Computed values

At the r2SCAN+rVV10 level, La2CoSb3 (P4mm) (remark: the magnetic order is undecided) shows a magnetic moment per atom of 0.2 Bohr magnetons per atom.

According to HSE06, the (100) surface plane of tetragonal ordered Hf₀.₅Ti₀.₅O₂ (I4₁md) (O termination above HfTiO₂, from the bulk band edges) has a valence band maximum below the vacuum level of 8.2 eV.

At the MACE-MPA-0 (a learned potential that was trained on PBE), at its own relaxed structure and not DFT's level, hexagonal WC (P-6m2) shows a formation energy of 0.0 eV per atom. In the lab, it shows a formation enthalpy of -9.67 kcal/mol (α, 298.15 K).

At the mBEEF level, tetragonal Co₂Si₂Zr (I4/mmm) shows an average volume per atom of 13 Å³ per atom.

According to r2SCAN+U, Sr3CoTaO7 (Fmm2) has an effective electron mass in the b direction of 0.30 m_0 and an electron effective mass along [100] of 0.31 m_0.

According to r2SCAN+rVV10, Fm-3m NaF(100) on I41/a CaWO4(001) has an interfacial work of separation of 0.379 J/m^2, a shortest nearest-neighbor distance across the interface of 2.29 Å and an interface dipole of -1.83 eV.

According to HSE06, monoclinic P₆Pd₄Sr (C2/c) has a calculated minimum direct energy gap of 0.49 eV, a calculated band-gap energy (incl. SOC) of 0.34 eV and a calculated lowest direct bandgap including spin-orbit interaction of 0.48 eV.

At the r2SCAN+U level, cubic CrF₆Rb₂ (Fm-3m) (remark: without LO-TO splitting) shows a highest Γ-point phonon frequency of 609 cm⁻¹.

At the r2SCAN level, tetragonal Au₃HfPd₄ (P4/mmm) shows a shear modulus of 59.8 GPa, an E of 161 GPa, a Poisson coefficient of 0.35, a calculated density of 15.2 g/cm³, a bulk modulus B of 174 GPa and a universal anisotropy index (5G_V/GR + KV/KR − 6) of 0.61.

According to r2SCAN, the (01-12) surface plane of rhombohedral AsInMg₄Se₄ (R3m) (remark: may be polar) has a surface energy σ of 0.7 J/m^2.

According to r2SCAN, rock-salt barium oxide (Fm-3m) has an energy separation between the two highest valence bands of 0.14 eV.

At the HSE06 level, Ta3Te2Se4 (P3m1) shows a calculated band gap Eg of 0.0 eV.

At the r2SCAN level, cubic CsF₃Tl (Fm-3m) shows a B/G ratio of 2.99, a longitudinal acoustic velocity of 2.96 km s⁻¹, a transverse sound velocity of 1.42 km s⁻¹, a Debye-averaged speed of sound of 1.60 km s⁻¹, a θ_Debye of 170 K and an amorphous limit of the lattice thermal conductivity of 0.41 W m-1 K-1.

At the r2SCAN+rVV10 level, trigonal Br₆PuRbSc (P-31c) shows a Nv at room temperature of 5.1e+20 per cm³ and an E(VB) − E(VB−1) in the spin channel of the valence-band maximum of 0.00 eV.

According to r2SCAN, trigonal LaNi₂ScSn₂ (P-3m1) has an electric field gradient Vzz at Sn of 10.2 ×10²¹ V/m² and a η of the EFG at Sn of 0.00.

According to r2SCAN+SOC, p-type carriers in double perovskite AlH₆LiNa₂ has a highest power factor normalised by the relaxation time at room temperature of 15 ×10¹⁰ W/(m K² s), a highest power factor normalised by the relaxation time at 600 K of 43 ×10¹⁰ W/(m K² s) and a highest power factor normalised by the relaxation time at 900 K of 78 ×10¹⁰ W/(m K² s).

According to r2SCAN+rVV10, cubic ordered K₀.₈₇₅Li₀.₁₂₅Si (Pa-3) has a magnetic moment per atom of 0.0 Bohr magnetons per atom.

At the r2SCAN+SOC level, monoclinic C₁₅H₁₆N₄O₂ (Cc) shows a VB spin splitting of 1 meV and a spin-splitting energy ΔE (CB) of 0.00 meV.

According to r2SCAN+U+rVV10, rhombohedral Br₄CdMn (R-3m) has a MFA critical temperature Tc of 15 K, an asymptotic Curie temperature of 15 K and a bandwidth of spin-wave excitations of 2.7 meV.

At the HSE06 level, cubic Ba₂O₆TaTl (Fm-3m) (cell parameters taken from Ra₂TlTaO₆) shows a calculated minimum direct energy gap of 3.937 eV.

At the r2SCAN+D3(BJ)-ATM level, tetragonal Pd₅SiTa (P4/mmm) shows a formation energy of -0.5 eV per atom.

At the optB88-vdW level, orthorhombic ordered Ga₀.₂₅In₀.₇₅Sb₀.₇₅As₀.₂₅ (Pmm2) shows a B0 of 40 GPa.

According to r2SCAN+rVV10, monoclinic Bi₂PdSr₂ (C2/m) has a calculated band gap Eg of 0.0 eV.

According to BEEF-vdW, RuSn2 (I4/mcm) (+1% biaxial strain in the (110) plane) has a density of electronic states g(E) within roughly 0.2 eV on either side of the Fermi level of 0.701 states/eV per atom, an energy difference ΔE with respect to the unstrained lattice of 2.431 meV/atom and a mean in-plane stress σ∥ (positive = tensile) of 1.933 GPa.

According to r2SCAN, the (021) surface of La8Sc7CrO24 (P-1) has a surface energy σ of 1.3 J/m^2.

According to r2SCAN, orthorhombic CoIrVW (Pmmm) has a shear modulus of 126 GPa, an E of 328 GPa, a Poisson coefficient of 0.30, a calculated density of 15.1 g/cm³, a bulk modulus B of 269 GPa and a universal anisotropy index (5G_V/GR + KV/KR − 6) of 1.1.

At the r2SCAN level, YMoN3 (C2/c) shows a vibrational Helmholtz free energy at 50 K of 73 meV/atom, a vibrational Helmholtz free energy at 100 K of 71 meV/atom, a vibrational Helmholtz free energy at 200 K of 62 meV/atom, a vibrational Helmholtz free energy at 298 K of 46 meV/atom, a vibrational Helmholtz free energy at 600 K of -40 meV/atom and a vibrational Helmholtz free energy at 1000 K of -207 meV/atom.

According to r2SCAN, orthorhombic BaCaS₃Zn (Cmcm) has a lattice constant a of 4.082 Å, a lattice constant b of 13.66 Å, a unit-cell edge length c of 10.62 Å, a calculated density of 3.803 g/cm³ and a mean NN distance of 2.564 Å.

According to r2SCAN+rVV10, Tl4SIF (P21/m) has an average QTAIM atomic volume of Tl of 29.8 Å^3, an average QTAIM atomic volume of S of 29.1 Å^3, an average QTAIM atomic volume of I of 44.7 Å^3 and an average QTAIM atomic volume of F of 14.6 Å^3.

According to r2SCAN, cubic Mn₁₅Ni₁₆Sn (Fm-3m) has a site magnetic moment (max.) of 3.80 μ_B, a magnetic polarization J of 2.08 T, a magnitude of the spin polarization at the Fermi level of 51 % and a magnetic energy difference ΔE = E_other − EFM (lowest-energy other order) of 21 meV per magnetic atom.

According to r2SCAN, the (102) surface plane of orthorhombic BaCu₂Si (Pmmn) has a work function Φ of 2.2 eV.

At the r2SCAN level, triclinic At₄GeO₁₂ (P-1) shows an energy above the hull (EAH) of 58 meV/atom, a calculated density of 7.41 g/cm³ and a spin-orbit-corrected formation energy per atom of -0.405 eV per atom.